r2SCAN+rVV10 run on KP₂ScSe₇ [C2] finished: mean electron mass = 0.56 electron masses
DFT-r2SCAN run on O₄TaY [P2₁/c] finished: mean electron mass = 0.72 electron masses